Crystal	Space group	Functional	Wavelength (dip in reflectance) [nm]	Reflectance (dip in reflectance) [%]
Rh8Pd	I4/mmm	r2SCAN	420	76
monoclinic Ni2S	C2/c, #15	r2SCAN	440	42
rhombohedral PdRh	R-3m, #166	r2SCAN	440	73
tetragonal Al6AuCuY2	P4mm, #99	r2SCAN	440	56
hexagonal PdMg3Sc3Ge2	P-62m, #189	r2SCAN	590	48
tetragonal Sn4Au3MgSr2	P-4m2, #115	r2SCAN	510	47
tetragonal ZnTiSc2C	P4/mmm, #123	r2SCAN	580	44
monoclinic Zn8AuPd3	C2/m, #12	r2SCAN	400	44
orthorhombic Ir2MgSr2	Immm, #71	r2SCAN	420	40
La4Pd2O	I4/mmm	r2SCAN	410	32
tetragonal PdCuOSe	P4/nmm, #129	r2SCAN	520	43
tetragonal Ir5ScP	P4/mmm, #123	r2SCAN	470	50
cubic GaPdNiMg	F-43m, #216	r2SCAN	390	35
ZrMnSn	P63/mmc	r2SCAN	400	43
cubic SnZr3	Pm-3m, #221	r2SCAN	590	47
tetragonal Ag4PdMg5	P4/mmm, #123	r2SCAN	600	70
monoclinic GaCaTeO5	C2/c, #15	r2SCAN	710	8
tetragonal RhRbAs	P4/nmm, #129	r²SCAN+rVV10	680	21
tetragonal Al5TiMg2	I4/mmm, #139	r2SCAN	540	61
tetragonal Zn2Au	I4/mmm, #139	r2SCAN	520	59
orthorhombic Ir2Eu2GeC	Immm, #71	r2SCAN	420	32
hexagonal InCu	P6/mmm, #191	r2SCAN	650	69
rhombohedral PaHIBr	R3m, #160	r²SCAN+rVV10	580	10
CaAg2In	P63/mmc	r2SCAN	520	42